{"formula": "YAgAl", "sg": "Imm2", "xc": "PET-OMat-S (machine-learned potential)", "unit cell volume [Å³]": 261.0, "number of atoms in the cell": 12}
{"formula": "Y4AlCl5", "sg": "C2/m", "xc": "GGA-PBEsol", "unit cell volume (Z = 2) [Å³]": 527.0, "volume per atom [Å³]": 26.35}
{"formula": "TiNbRu₂", "sg": "P4/mmm", "xc": "r²SCAN", "unit cell volume [Å³]": 60.44, "number of atoms in the cell": 4, "volume per atom [Å³]": 15.11}
{"formula": "W₂NiPt", "sg": "Cmcm", "xc": "r²SCAN", "unit cell volume [Å³]": 229.1, "number of atoms in the cell": 16, "volume per atom [Å³]": 14.32}
{"formula": "BaTiAs₂O₈", "sg": "P3̄", "xc": "MACE-MPA-0+D3(BJ) (machine-learned potential)", "unit cell volume (12 atoms) [Å³]": 174.6}
{"formula": "SnSi3O8", "sg": "Cmmm", "xc": "rigid-ion Morse (force field)", "unit cell volume (24 atoms) [Å³]": 220.6}
{"formula": "LiUN₂", "sg": "I4₁/amd", "xc": "r²SCAN", "unit cell volume (Z = 4) [Å³]": 213.9}
{"formula": "Ti₂Pt₂GeSi", "sg": "R3m", "xc": "HSE", "unit cell volume (hexagonal axes) [Å³]": 612.8, "number of formula units Z": 6}